DFT (r2SCAN) gives Cs3NaOs2O8 [#164] a net magnetization of 0.00 μB/atom.
DFT (PBEsol) predicts that CoNiCu2 (11-20) [#156] (5.0 Å film) has a net magnetization of 0.59 μB/atom.
DFT (r2SCAN) predicts that Ba3Sb2P4 [#9] has a net magnetization of 0.00 μB/atom.
DFT (r2SCAN) gives Lu3Ga2Al3O12 garnet a net magnetization of 0.00 μB/atom.
DFT (r2SCAN) predicts that Na2NbF6 [#136] (remark: the magnetic order is undecided) has a net magnetization of 0.11 μB/atom.
optB88-vdW+U predicts that Gd4BiSbO4 [#123] (1 + 1 superlattice) has a net magnetization of 2.80 μB/atom.
r2SCAN+U gives CsCoPdF6 [#74] a net magnetization of 0.00 μB/atom.
DFT (r2SCAN) predicts that NaNpWO4(SO4) [#5] has a net magnetization of 0.00 μB/atom.